First-principles data

[GGA-PBEsol] HfIr₂In in I4/mmm: formation energy from the elements = -0.64 eV per atom
[r2SCAN+rVV10] PtPdSi4 in R-3m (remark: doubtful: it includes the strain energy of another functional's geometry): formation energy from the elements = -0.29 eV per atom